{"formula": "AlPO4", "sg": "P21", "xc": "DD-RSH-CAM", "theoretical band gap [eV]": 9.06, "lab value": "AlPO4 (phase not stated): optical gap 8.1 eV"}
{"formula": "Sc4Mn2Fe2Si3Ge", "sg": "Pm, No. 6", "case": "(4,4) superlattice", "xc": "HSEsol", "net spin moment [μB/atom]": 1.08}
{"formula": "NbAgGe2", "sg": "P4/nmm", "xc": "HSE03", "theoretical band gap [eV]": 0.00}
{"formula": "lanthanum copper phosphide LaCu4P2", "sg": "P4_2/mnm, No. 136", "xc": "LDA", "K0 [GPa]": 139}
{"formula": "Ti4SbAsN2", "sg": "P-6m2, No. 187", "xc": "r²SCAN", "atomic volume [Å³/atom]": 13.7}
{"formula": "La3B15H2", "sg": "I4/mmm, No. 139", "xc": "r²SCAN", "photon-energy span of the optically clear window above the lowest-lying plasmon mode [eV]": 0.00, "photon-energy span of the hyperbolic band [eV]": 0.00, "C*": 14, "lightness index L*": 53, "a* value": -10, "yellowness (b*)": -9}
{"formula": "Y3SbO7", "sg": "Cmcm, No. 63", "case": "Y 3d5/2 core electrons", "xc": "HSE", "binding energy EB (E_VBM = 0) [eV]": 153.54}
{"formula": "silver tetrathiophosphate", "sg": "P-43n, No. 218", "case": "n-type carriers", "xc": "r2SCAN with spin–orbit coupling", "Seebeck coefficient α for a doping density of 1e+18/cm³ at 900 K [μV K⁻¹]": -458, "Seebeck coefficient α for a doping density of 1e+19/cm³ at 900 K [μV K⁻¹]": -267, "Seebeck coefficient α for a doping density of 1e+20/cm³ at 900 K [μV K⁻¹]": -114}
{"formula": "Ca3AsI3", "sg": "I4_132, No. 214", "xc": "r2SCAN+rVV10", "net spin moment [μB/atom]": 0.00}
{"formula": "K3NaSn2O6", "sg": "C2/m", "xc": "r²SCAN", "energy separation between the two highest valence bands [eV]": 0.00}
{"formula": "barium calcium aluminum oxide BaCaAl4O8", "sg": "Pm, No. 6", "case": "-0.75% (100) biaxial strain", "xc": "PET-OMat-S (machine-learned potential)", "E(ε) − E(0) [meV per atom]": 0.956, "average in-plane stress (tensile positive) [GPa]": -1.815}
{"formula": "V-Mn-Ru compound V4MnRu5", "sg": "P4/mmm, No. 123", "xc": "r²SCAN", "modulus of rigidity (G) [GPa]": 106, "Young's modulus E [GPa]": 276, "Poisson's ratio": 0.30, "density ρ [g/cm^3]": 9.40, "inverse volume compressibility [GPa]": 233, "universal elastic anisotropy (AU)": 0.04}
{"formula": "Hf3O3N2", "sg": "Cm, No. 8", "case": "H interstitial defect (H_i), in the growth limit that most favours this defect", "xc": "r2SCAN with HSE06 band edges", "remark": "further charges may be stable", "formation energy at the VBM for charge state +1 [eV]": -1.27, "formation energy at the VBM for charge state -1 [eV]": 4.16}
{"formula": "Be8Cd8Ge16BiP31", "sg": "P1", "case": "(100) surface", "xc": "r²SCAN", "remark": "may be polar", "surface formation energy [J m-2]": 0.93}
{"formula": "RuCu2Al", "sg": "F-43m", "xc": "LDA", "remark": "without LO-TO splitting", "highest optical phonon frequency at Γ [1/cm]": 330}
{"formula": "sodium fluorotitanate", "sg": "P-62m, No. 189", "xc": "HSE", "theoretical band gap [eV]": 5.89}